First-principles data

formula & symmetry & functional & cell volume [Å³] & number of atoms in the cell \\
\hline
Ag2ZnGeS2Se2 & Fmm2 & DFT (r2SCAN) & 738.7 & 32 \\